Ta4Nb2C3 [P3m1]
functional: LDA
cell volume V: 120.6 Å³
number of formula units Z: 1